## C6H8N4S (C2/c)
G0W0@r2SCAN, before the exciton results
calculated fundamental gap from G0W0 without electron–hole interaction: 5.16 eV

## triclinic Li5Nb5WO18 (No. 1)
G0W0@r2SCAN, before the exciton results
calculated fundamental gap from G0W0 without electron–hole interaction: 5.97 eV